First-principles data

LaGa2 (P6/mmm) | r2SCAN | mean phonon frequency (La): 98 cm-1 | mean phonon frequency (Ga): 143 cm-1
GaAs1−xSbx (x = 0.8125)–AlSb heterointerface grown on InAs(001) | HSE06 with spin–orbit coupling | electron barrier from the first layer into the second: 0.618 eV | hole barrier from the first layer into the second: 0.380 eV | theoretical first layer's gap: 0.422 eV | theoretical second layer's gap: 1.419 eV
C11H16Cu3N6OS3 (P-1) | r²SCAN+rVV10 | gap slope with pressure: 154 meV/GPa | theoretical gap slope with log volume: -2.22 eV | theoretical least direct gap slope with log volume: -2.24 eV | hydrostatic bulk modulus: 14.4 GPa
BaAuSb (I41md, no. 109) | r²SCAN+rVV10 | colour CIELAB (L*): 74 | colour CIELAB (a*): 3 | colour CIELAB (b*): 12 | colour CIELAB (C*): 12
Nd2CdGe2 (P4/mbm), Cd and Ge on each other's sites, charge: 0 | r2SCAN | energy to exchange two nearby atoms: 1.62 eV
BaIn3Bi4 (C2/m) | r²SCAN+rVV10 | elastic constant (C44): 9.2 GPa | elastic constant (C55): 12.7 GPa | elastic constant (C66): 5.6 GPa | elastic constant (C15): 1.4 GPa | elastic constant (C25): 1.6 GPa | elastic constant (C35): 0.3 GPa
Ti2Ag (I4/mmm, no. 139), As-on-Ti substitution, 1 in 18 | SCAN+rVV10 | density of states within about 0.4 eV of the Fermi level: 0.780 states/eV per atom
CaLaCuSn (F-43m, no. 216), 119Sn nuclear gamma resonance (NGR) spectrum | r2SCAN | isomer shift against CaSnO3 or SnO2 (Sn): 1.98 mm/s | quadrupole splitting (Sn): 0.00 mm/s